Calculated properties

compound & symmetry & method & result \\
\hline
orthorhombic Al3WTi2 & Cmmm & AM05 & cell volume V 185.0 Å³; number of atoms in the cell 12 \\
PbSiCSn & C2 & r2SCAN & cell volume V 337.2 Å³; number of atoms in the cell 16; volume per atom 21.07 Å³ \\
orthorhombic GaAlIn4As6 & C222 & PET-MAD-S 1.6 (machine-learned potential) & cell volume V 635.0 Å³; number of atoms in the cell 24 \\
rhombohedral NiPtTi2Ge2 & R3m & MACE-MPA-0 (machine-learned potential) & cell volume V (hexagonal axes) 300.5 Å³; number of atoms in the cell 18 \\
monoclinic HgCd4Se5 & Cm & Stillinger-Weber (force field) & cell volume V 555.4 Å³; number of atoms in the cell 20 \\
monoclinic CuAuK4AsP & Cm & HSE06 & cell volume V 452.6 Å³; number of formula units Z 2; volume per atom 28.29 Å³ \\
rhombohedral ScLuO2 & R-3m & r2SCAN & cell volume V (hexagonal axes) 190.3 Å³; number of formula units Z 3 \\
rhombohedral CuCN2 & R-3m & MACE-MPA-0 (machine-learned potential) & cell volume V (hexagonal axes) 122.0 Å³; number of atoms in the cell 12 \\
hexagonal In2NP & P-6m2 & rev-vdW-DF2 & cell volume V 99.73 Å³; number of formula units Z 1 \\
orthorhombic PdNiV4 & Cmmm & r2SCAN+rVV10 & cell volume V (12 atoms) 153.7 Å³ \\
β-quartz GeO2 & P6_222 & PBE+D3(BJ) & cell volume V (Z = 3) 149.3 Å³ \\
rhombohedral NiIrSr2 & R3m & r2SCAN+D3(BJ) & cell volume V (hexagonal axes, Z = 3) 358.0 Å³ \\